First-principles data

We ran r2SCAN on scandium niobate [Pnc2] and found that its mean longitudinal polar phonon is 86 meV. We ran r²SCAN+rVV10 and r²SCAN on NbSeBr3 [P2/c] and found that its mean longitudinal polar phonon is 20 meV.